Q: What does SevenNet-0 (machine-learned potential) give for β-molybdenum digermanide ([001] axis strained uniaxially by -0.8%)?
A: The lowest optical phonon at the zone centre (negative if imaginary) is 91.89 cm⁻¹.